DFT results

Calculations on V2Ir3Mg intermetallic (P4/mmm) with r2SCAN meta-GGA yield a ρ_0λ along c of 13.20 10⁻¹⁶ Ω m².